Compound, Symmetry, Method, Result
cubic gold rhodium sulfide AuRh₂S₄, Fd3̄m, r2SCAN, unit cell volume 1010 Å³; number of atoms in the cell 56
trigonal calcium osmium oxide Ca₂OsO₆, P3̄, optB86b-vdW, unit cell volume (Z = 1) 104.8 Å³
tetragonal calcium titanium oxide Ca₃Ti₂O₇, I4/mmm, r²SCAN+rVV10, unit cell volume 285.4 Å³; number of atoms in the cell 24; volume per atom 11.89 Å³
tetragonal Ta₂CoNi₅Al₄ intermetallic, I4/mmm, r2SCAN, cell volume V (24 atoms) 297.4 Å³; volume per atom 12.39 Å³
tetragonal WRu intermetallic, P4₂/mmc, HSE06, unit cell volume (Z = 4) 119.1 Å³
HfTiRh6, P4/mmm, r2SCAN, cell volume V (8 atoms) 115.9 Å³
hexagonal Ni₆Ge₂Si, P6̄2m, r2SCAN, cell volume V (Z = 1) 103.9 Å³
orthorhombic TiMo₃ intermetallic, Cmmm, EAM (force field), unit cell volume (8 atoms) 128.3 Å³
LiVS2, P-3m1, PBE, unit cell volume (Z = 1) 61.92 Å³
CaScTaIr2, I-4m2, PET-MAD-S 1.6 (machine-learned potential), unit cell volume 209.7 Å³; number of atoms in the cell 10
GeSb2S4, I-4m2, PBEsol, conventional cell volume 313.8 Å³; number of formula units Z 2; volume per atom 22.42 Å³
NbRu2RhAl2, P4mm, r2SCAN, unit cell volume (6 atoms) 85.22 Å³
AlB2-type TaB₂, -, PBEsol, cell volume 27.15 Å³; number of formula units Z 1
Cd3STe2, Cm, Stillinger-Weber (force field), volume of the conventional unit cell (Z = 4) 736.9 Å³
orthorhombic NaIn(TeO₃)₂, Pbca, vdW-DF2, unit cell volume (80 atoms) 1316 Å³
orthorhombic HfIr₂Ga intermetallic, Fmmm, OFR2, unit-cell volume 245.7 Å³; number of formula units Z 4